First-principles data

orthorhombic ZrSi(010)/trigonal CaCd₂P₂(0001) | r²SCAN+rVV10 | shortest nearest-neighbor distance across the interface 2.30 Å | interface dipole (ID) 0.789 eV